{"formula": "Hg1 Te5 Zn4", "sg": "No. 156", "xc": "GGA-PBEsol", "unit-cell volume [Å³]": 583.4, "number of atoms in the cell": 20}